GeSb2SeTe3 (space group R3m) / vdW-DF2 / volume per atom: 35.0 Å^3/atom
Ni8Sn2Sb (space group Immm) / r2SCAN / bandwidth of hyperbolic dispersion: 0.00 eV / average imaginary part of the interband relative permittivity (800–2500 nm): 37